DFT results

formula, space group, system, functional, remark, result
hexagonal CrV4S8, P63/mmc, -, HSE06, -, calculated energy gap 0.96 eV
Hf-Nb-Ta-O glass (cation ratio Hf:Nb:Ta = 50:37:13), -, -, r²SCAN+rVV10, a learned potential made the glass, Cahill minimum lattice thermal conductivity at 300 K 0.81 W m-1 K-1; high-temperature minimum thermal conductivity (Cahill model) 0.88 W m-1 K-1; longitudinal acoustic velocity 4.35 km/s; transverse sound velocity vt 2.37 km/s
monoclinic Cu4Al4TeS7, Pm, -, SCAN, -, formation energy -0.85 eV atom⁻¹
tetragonal iron digermanide, P4/mmm, FM, PBEsol, -, S-wave velocity of the polycrystalline material 3.251 km/s; Debye temperature derived from elastic moduli 444.9 K
monoclinic SrAg3Sb2, C2/m, -, derived from r²SCAN and from the RPA on the volume (on r²SCAN's orbitals), -, RPA contraction 3.1 %
zinc-blende GaAs, F-43m, H on As's site, DD-RSH-CAM, further charges may be stable, (2+/0) level relative to the valence band maximum 0.62 eV; (2+/0) level's depth below the conduction band minimum 0.91 eV; (0/2-) level relative to the valence band maximum 1.19 eV; (0/2-) level's depth below the conduction band minimum 0.34 eV
"F-43m BeTe(100)/I-42d MgGeP2(001) heterointerface, coincidence cell 2", -, -, r²SCAN+rVV10, not checked against measurements, VBM of BeTe relative to MgGeP2 0.72 eV; CBM of BeTe relative to MgGeP2 1.07 eV
π-Mg3FeAl9Si5, -, -, r2SCAN, -, upper limit of the phonon spectrum 416 cm⁻¹; average phonon frequency 238 cm⁻¹; TD derived from the average phonon frequency 457 K; largest phonon band gap 0 cm⁻¹; E_ZPE 44.3 meV atom⁻¹; isochoric specific heat capacity (298 K) 0.777 J/(g K)
rhombohedral Co3Ni2, R-3m, -, r2SCAN, -, stiffness coefficient c11 402 GPa; stiffness coefficient c12 144 GPa; stiffness coefficient c13 111 GPa; stiffness coefficient c33 423 GPa; stiffness coefficient c44 83.8 GPa; stiffness coefficient c14 -43.2 GPa
ScIr2In, P4/mmm, -, r2SCAN, -, stiffness coefficient c11 272 GPa; stiffness coefficient c12 131 GPa; stiffness coefficient c13 170 GPa; stiffness coefficient c33 233 GPa; stiffness coefficient c44 96.5 GPa; stiffness coefficient c66 113 GPa
monoclinic K3CaHAs2O8, C2/m, -, r2SCAN, -, conduction-band effective mass 0.50 mₑ
(11-20) hexagonal Fe6Al2B surface, P-62m, "outermost layer Fe, subsurface 2 Fe and Al2B", r2SCAN, -, electron work function 4.57 eV